r²SCAN+rVV10 with HSE06 band edges predicts that Se vacancy in W2SeS3 (Pm) has a full width at half maximum of the emission band at 300 K for hole capture at charge -1 of 0.17 eV.

PBEsol gives the (101̄0) surface plane of CaHfN₂ (R3̄m, #166) (d_slab = 9.4 Å) an E_surf of 3.19 J/m^2.

r2SCAN gives the (001) surface plane of ZrTaSb (I4/mmm, #139) (top layer Zr, then Sb) an E_vac − E_F of 3.19 eV.

r²SCAN+U gives the (010) surface plane of InMoO₄ (Cmmm, #65) (top layer O, then InMoO₂, from the bulk band edges) a conduction band minimum below the vacuum level of 4.74 eV.